Computed values

Within EAM (force field), TaW₄ (space group C2/m, No. 12) is found to have a cell volume V (10 atoms) of 162.1 Å³.
Within vdW-DF-C09, BaPdO₃ (space group Pm3̄m, No. 221) is found to have a cell volume V (5 atoms) of 66.42 Å³.
Within LDA, Ti₄Co₇Ge₆ (space group Im3̄m, No. 229) is found to have a cell volume V (34 atoms) of 419.1 Å³.
Sr₈Te₃SeH₈ (space group C2/m, No. 12) was studied in r2SCAN, where its cell volume V (Z = 2) equals 885.8 Å³.
Sr2As5P (space group Cm) was studied in PBEsol, where its cell volume V equals 381.6 Å³ and its number of formula units Z equals 2.
Within PBEsol, Y4In4AlGaN10 (space group P2/m) is found to have a cell volume V (20 atoms) of 250.0 Å³ and a volume per atom of 12.50 Å³.
MgHg₂Zn₃O₆ (space group P3m1, No. 156) was studied in MACE-MPA-0+D3(BJ) (machine-learned potential), where its cell volume V (Z = 1) equals 164.9 Å³ and its volume per atom equals 13.74 Å³.
W₂Nb₂C₃ (space group C2/m, No. 12) was studied in PBEsol, where its cell volume V equals 164.5 Å³ and its number of formula units Z equals 2.